First-principles data

We ran r2SCAN meta-GGA on the (101) face of Hf₃Zr₂N₄ in C2/m, No. 12 (remark: on (101), next to Zr) and found that its r2SCAN activation energy for H₂ dissociation from the gas phase is 0.02 eV, its energy barrier for H₂ dissociation from the molecularly adsorbed state (r²SCAN) is 0.20 eV, its transition-state (TS) energy for H₂ splitting at the r2SCAN level is 0.02 eV and its r2SCAN dissociative adsorption energy of H₂ (adjacent fragments) is -1.47 eV.